DFT results

## (10-10) Y3PdZn3Ge2 surface [P-62m, No. 189], 17.8 Å thick layer
r²SCAN+D3(BJ) results
density of electronic states g(E) within roughly 0.2 eV on either side of the Fermi level: 0.410 states/eV per atom

## Pb4Rh2Au2CN [I4/mmm, No. 139]
DFT-PBEsol results
remark: doubtful
density of electronic states g(E) within roughly 0.2 eV on either side of the Fermi level: 0.438 states/eV per atom

## aluminum telluride [R-3m, No. 166]
rVV10 results
density of electronic states g(E) within roughly 0.2 eV on either side of the Fermi level: 0.253 states/eV per atom

## In3Al2P2Bi3 [R3m, No. 160]
GAM results
density of electronic states g(E) within roughly 0.2 eV on either side of the Fermi level: 0.170 states/eV per atom